DFT results

Compound & Symmetry & System & Theory & Remark & Result \\
\hline
CuAuS & Cmcm & - & r²SCAN & - & root-mean-square displacement of Cu along one axis at 298 K 0.177 Å; root-mean-square displacement of Au along one axis at 298 K 0.158 Å; root-mean-square displacement of S along one axis at 298 K 0.161 Å \\
L12 MnPd$_3$ & Pm-3m & - & PBEsol & - & resistivity at room temperature with current parallel to a 14 μΩ cm; resistivity parallel to c at room temperature 35 μΩ cm \\
titanium platinum tin silicide Ti$_2$Pt$_2$SnSi & Pm & Ge$_{Si}$ defect, Wyckoff site 1b, x = 0.62, y = 0.5, z = 0.37, growth conditions minimizing the defect formation energy & r2SCAN with HSE06 band edges & Its formation energy is below zero at every Fermi level, so either the crystal takes up this defect in bulk, or a competing phase that would limit it isn't listed & E$_f$(q = 0, E$_F$ = E$_{VBM}$) -0.12 eV \\
Mn8 Sb3 Si3 & Fmm2 & - & r²SCAN & - & net magnetization 0.00 μB per atom \\
silver copper niobium selenide AgCu$_2$NbSe$_4$ & P-42m & niobium-site vanadium, at the allowed chemical potentials that minimize its formation energy & r2SCAN+rVV10 with HSE06 band edges & - & formation energy (E$_F$ = E$_g$/2) 0.17 eV \\
K2PbPuBr8 & P2/m & - & r2SCAN+rVV10 & - & E above hull 84 meV/atom; cohesive energy (E$_{coh}$) 3.25 eV atom⁻¹; crystal density 4.35 g/cm3; formation energy E$_f$ calculated with spin–orbit coupling (SOC) -1.520 eV atom⁻¹ \\
KLiRbIrH6 & F-43m & - & HSE06 & - & electron effective mass 0.55 m_e \\
B1 C1 Sc1 & P6$_3$/mmc & - & r²SCAN & - & average volume of scandium atoms by Bader partitioning 9.5 Å3; average volume of boron atoms by Bader partitioning 5.1 Å3; average volume of carbon atoms by Bader partitioning 12.2 Å3 \\
Tl2BaMnBr6 & P21/c & - & r2SCAN+U+rVV10 & - & E above hull 65 meV/atom; crystal density 5.37 g/cm3; formation energy E$_f$ calculated with spin–orbit coupling (SOC) -1.435 eV atom⁻¹ \\
trimanganese silicide & Fm-3m & - & HSE06 & doubtful: the run may have ended in a false, metastable or unconverged electronic or spin state & net magnetization 0.75 μB per atom \\
Cs2CeHgCl6 & Pmmn & - & r2SCAN+rVV10 & - & principal EFG component V$_{zz}$ at the Cs site 4.30 ×10²¹ V/m²; η of the EFG at Cs 0.47; Cs quadrupolar coupling constant C$_Q$ (absolute value) 0.357 MHz; max. NQR freq. (Cs) 0.075 MHz \\
zirconium titanium silicide ZrTi$_2$Si$_2$ & P4/mbm & - & BEEF-vdW & - & calculated bandgap 0.00 eV \\
rubidium barium oxide Rb$_2$BaO$_2$ & P2$_1$/c & - & r2SCAN+rVV10 & - & hole effective mass along [001] 9.4 m_e; effective hole mass parallel to b 10 m_e; hole effective mass along a* 28 m_e \\
C1 Hf3 N3 Zr1 & Pmmm & - & PBEsol & - & electrical resistivity at 300 K 12.1 μΩ cm \\
indium aluminum antimonide In$_4$AlSb$_5$ & Imm2 & - & PBEsol & without LO-TO splitting & ω$_{max}$(Γ) 298 cm⁻¹ \\
Ba2Pd2Ga & Immm & - & r²SCAN & - & avg. Bader charge (Ba) 1.13 e; avg. Bader charge (Pd) -0.98 e; avg. Bader charge (Ga) -0.29 e \\
Mg-Pd-Cu compound Mg$_2$Pd$_5$Cu & Pbam & - & r²SCAN & - & avg. Bader charge (Mg) 1.61 e; avg. Bader charge (Pd) -0.67 e; avg. Bader charge (Cu) 0.12 e \\
Se2 Te1(110) & C2 & - & r2SCAN+rVV10 & - & surface energy γ 0.26 J m⁻² \\
Nb-Au-Zn compound NbAu$_4$Zn$_3$ & P4/mmm & - & r²SCAN & - & ε$_2$^inter(3 eV) 13; ε$_2$^inter(5 eV) 5.2 \\
Er-Pd-Bi compound ErPdBi & F-43m & - & r²SCAN & - & lowest zone-center optical phonon frequency (negative if imaginary) 114.9 cm⁻¹ \\
Y-Sc-Au-Al compound YScAu$_4$Al$_2$ & R-3m & - & r²SCAN & - & E$_f$ -0.75 eV atom⁻¹ \\
gamma-magnesium hydride & Pbcn & - & r2SCAN shifted to the HSE06 gap & - & optical absorption edge at 1 μm⁻¹ (direct transitions only) 5.48 eV; calculated absorption threshold measured from the band-gap energy 0.75 eV; optical absorption edge at 10 μm⁻¹ (direct transitions only) 5.93 eV; direct-transition absorption coefficient α(589 nm) 0.00 per μm; theoretical maximum power conversion efficiency of a 0.5 μm thick solar cell from direct absorption 0.0 % \\
CsZnBP2O8 & P-1 & - & r²SCAN & - & bulk modulus divided by modulus of rigidity 2.01; longitudinal sound velocity v$_L$ 4.06 km s⁻¹; transverse wave speed c$_T$ 2.22 km s⁻¹; average sound velocity 2.48 km s⁻¹; Debye characteristic temperature 303 K; amorphous limit of the lattice thermal conductivity 0.80 W/m-K \\
KAcTe2 & P63/mmc & - & r2SCAN+rVV10 shifted to the HSE06 gap & - & long-wavelength limit of the optical refractive index n$_∞$ 2.35; electronic contribution to the dielectric constant 5.50; n(589 nm) 2.56; long-wavelength Δn 0.088; optical anisotropy Δn (589 nm) 0.123; optical absorption edge at 1 μm⁻¹ (direct transitions only) 2.84 eV \\